Computed values

monoclinic Pd2Ni2Zr2HfAs4 [Pm, monoclinic] was studied in DFT (r2SCAN), where its EFG V_zz (Hf) equals 13.4 ×10²¹ V/m², its η_Q(Hf) equals 0.67, its abs(C_Q) for Hf equals 1090 MHz and its highest ν_NQR(Hf) equals 222 MHz.
Within r2SCAN+rVV10 with HSE06 band edges, MoSe2(0001) on top of WS2(0001) is found to have a valence-band offset (film minus the substrate) of 0.261 eV and a conduction-band offset (film minus the substrate) of 0.159 eV.
tetragonal Sn2TiO4 [P42/mbc, tetragonal] was studied in r2SCAN + SOC (remark: The undoped crystal's own electrons and holes change the coefficient by 10 μV/K or more up to 10¹⁸ per cm³ at 900 K, and the second set's often at heavier doping and lower temperature too. Those values hang on the gap, and on giving electrons and holes the same relaxation time. r2SCAN usually makes a gap too narrow), where its undoped conductivity σ along lattice vector a divided by scattering time τ at 600 K equals 5.2e-05 ×10¹⁸ per Ω m s, its undoped conductivity σ along lattice vector a divided by scattering time τ at 900 K equals 0.0042 ×10¹⁸ per Ω m s, its undoped electrical conductivity over relaxation time along the c axis at 600 K equals 9.6e-05 ×10¹⁸ per Ω m s and its undoped electrical conductivity over relaxation time along the c axis at 900 K equals 0.0091 ×10¹⁸ per Ω m s.
Within r2SCAN+rVV10, Ge40Te8Se52 glass (at.%) (remark: a learned potential made the glass; this method failed its lab check; its conductivities tend to be low) is found to have an Allen–Feldman thermal conductivity κ_AF at T = 100 K of 0.146 W/(m·K), an Allen–Feldman thermal conductivity κ_AF at T = 150 K of 0.155 W/(m·K), an Allen–Feldman thermal conductivity κ_AF at T = 200 K of 0.159 W/(m·K), an Allen–Feldman thermal conductivity κ_AF at T = 250 K of 0.162 W/(m·K), an Allen–Feldman thermal conductivity κ_AF at T = 400 K of 0.164 W/(m·K) and an Allen–Feldman thermal conductivity κ_AF at T = 500 K of 0.165 W/(m·K).
Within HISS, cubic WZnRa2O6 [Fm-3m, cubic] is found to have a softest optical mode frequency at q = 0 (negative if unstable) of 97.94 cm⁻¹.
monoclinic Bi15YO24 [Pm, monoclinic] was studied in hybrid DFT (HSE06), where its calculated band gap equals 2.56 eV.
Within r2SCAN+rVV10, rhombohedral NpY3Rb4S8 [R-3m, rhombohedral] is found to have a calculated band gap of 0.91 eV.
triclinic AcHgRb2F8 [P-1, triclinic] was studied in hybrid DFT (HSE06), where its size of the largest magnetic moment inside any mercury atomic sphere equals 0.34 Bohr magnetons and its size of the largest magnetic moment inside any fluorine atomic sphere equals 0.17 Bohr magnetons.
hexagonal Ta3C [P63/mmc, hexagonal] was studied in DFT (r2SCAN), where its total magnetic moment per atom equals 0.00 μB per atom.
Within DFT (r2SCAN), KSmP2S6 [P21] (at 300 K) is found to have a phonon frequency below which 50% of the heat is carried for a grain size of 100 nm of 33 cm⁻¹ and a phonon frequency below which 90% of the heat is carried for a grain size of 100 nm of 72 cm⁻¹.
monoclinic AgNi2S4 [P2/m, monoclinic] (-2.4% biaxial strain in the (001) plane) was studied in DFT (r2SCAN), where its cell volume per atom equals 16.7 Å³/atom.
trigonal Fe6TaZr2 [P-3m1, trigonal] was studied in DFT (r2SCAN), where its formation energy per atom equals -0.15 eV per atom.
Within DFT (r2SCAN), CsAcTa2O7 [P4/mmm] is found to have an in-plane (ab) hole effective mass of 1.8 m_e.
Within DFT (r2SCAN), monoclinic NbScO4 [C2/c, monoclinic] is found to have a ν of the strongest IR band of 564 cm⁻¹, a maximum IR mode intensity of 1388 km/mol, a combined IR intensity of all vibrational modes of 7981 km/mol and an ω_LO,max of 851 cm⁻¹.
monoclinic Gd5O10Se2Br3 [C2/m, monoclinic] was studied in DFT (r2SCAN), where its total magnetic moment per atom equals 0.00 μB per atom.
Within HSE06+BSE, orthorhombic HgNa2Br4 [Cmmm, orthorhombic] is found to have a binding energy of the lowest Q = 0 exciton of 0.954 eV.
Within r2SCAN+rVV10, monoclinic C5H4BrCl2CuN [C2/c, monoclinic] is found to have an elastic tensor component C44 of 8.3 GPa, an elastic tensor component C55 of 5.1 GPa, an elastic tensor component C66 of 3.9 GPa, an elastic tensor component C15 of -3.3 GPa, an elastic tensor component C25 of 1.7 GPa and an elastic tensor component C35 of -3.4 GPa.
Fd-3m NdPt2(100) on Fdd2 Ba3P4(110) was studied in r2SCAN+rVV10 (remark: this method failed a lab check: work of separation), where its ideal work of separation equals 1.60 J m⁻².
Within hybrid DFT (HSE06), orthorhombic CuScSrSeTe2 [Cmcm, orthorhombic] is found to have a calculated direct gap E_g,dir of 1.504 eV.
Within DFT (r2SCAN), orthorhombic Pd2Ca3Ge3 [Cmcm, orthorhombic] is found to have a partial DOS of Ca 3d states at E_F per eV and Ca atom of 0.41, a partial DOS of Pd 4d states at E_F per eV and Pd atom of 0.35, a partial DOS of Ge 4s states at E_F per eV and Ge atom of 0.031 and a partial DOS of Ge 4p states at E_F per eV and Ge atom of 0.79.
hexagonal Ni6NbTi [P-6m2, hexagonal] was studied in DFT (r2SCAN), where its mean Bader basin volume V_Bader of Ti equals 9.0 Å3, its mean Bader basin volume V_Bader of Nb equals 12.2 Å3 and its mean Bader basin volume V_Bader of Ni equals 12.1 Å3.
monoclinic NiMgP4O12 [C2/c, monoclinic] was studied in r2SCAN+U, where its formation energy per atom equals -2.46 eV per atom.
rhombohedral As2Te2S [R-3m, rhombohedral] was studied in r2SCAN + SOC (remark: The undoped crystal's own electrons and holes change the coefficient by 10 μV/K or more up to 10¹⁸ per cm³ at 600 K and up to 10¹⁹ at 900 K, and the second set's often at heavier doping and lower temperature too. Those values hang on the gap, and on giving electrons and holes the same relaxation time. r2SCAN usually makes a gap too narrow. HSE06 gives these bands a gap of 0.81 eV), where its Seebeck tensor component S_aa at 600 K without doping equals -205 μV K⁻¹, its Seebeck tensor component S_aa at 900 K without doping equals -123 μV K⁻¹, its undoped thermopower at 600 K with ∇T along c equals 354 μV K⁻¹ and its undoped thermopower at 900 K with ∇T along c equals 203 μV K⁻¹.
Holes in monoclinic WSr3O6 [Cc, monoclinic] was studied in hybrid DFT (HSE06) (remark: The holes are so heavy that they may hop rather than move in bands, which the calculation assumes), where its S (900 K, doping 1e+18 cm⁻³) equals 838 μV K⁻¹, its S (900 K, doping 1e+19 cm⁻³) equals 640 μV K⁻¹, its S (900 K, doping 1e+20 cm⁻³) equals 442 μV K⁻¹ and its S (900 K, doping 1e+21 cm⁻³) equals 248 μV K⁻¹.